RbCuPdSe5 in P21/m
functional: the study of doping limits (r2SCAN+rVV10, against HSE06's band edges)
depth of the n-type pinning level below the bottom of the conduction band: 0.55 eV
p-type dopability limit above the valence band edge: 0.22 eV

CsTe4 in P21/c
functional: the study of doping limits (r2SCAN+rVV10, against HSE06's band edges)
depth of the n-type pinning level below the bottom of the conduction band: 0.277 eV
p-type dopability limit above the valence band edge: -0.59 eV

NaSiSe2 in P-1
functional: the study of doping limits (r2SCAN+rVV10, against HSE06's band edges)
depth of the n-type pinning level below the bottom of the conduction band: 0.38 eV
p-type dopability limit above the valence band edge: 0.47 eV
lower of the n-type and p-type doping limits: 0.38 eV

chalcopyrite CuAlS2
functional: the study of doping limits (r2SCAN, against HSE06's band edges)
depth of the n-type pinning level below the bottom of the conduction band: 1.48 eV
p-type dopability limit above the valence band edge: -0.28 eV
larger of the n-type and p-type doping limits: 1.48 eV